Computed values

Sr2ScInTe5 (space group Cmc21) by r2SCAN+rVV10 → elastic shear modulus 18.9 GPa, Young's modulus of elasticity 48.2 GPa, Poisson's ratio (μ) 0.28, ρ 5.46 g/cm³, B 35.6 GPa, universal anisotropy factor AU 0.31